{"formula": "La3Au3Bi4", "sg": "I-43d", "xc": "r2SCAN+rVV10", "Au–Bi nearest-neighbor distance [Å]": 2.91, "La–Au nearest-neighbor distance [Å]": 3.16}
{"formula": "BaSr2AlO4F", "sg": "#140", "xc": "diffusion Monte Carlo on cohesion (with LDA's fixed nodes)", "E_coh (DMC) [eV/atom]": 5.64}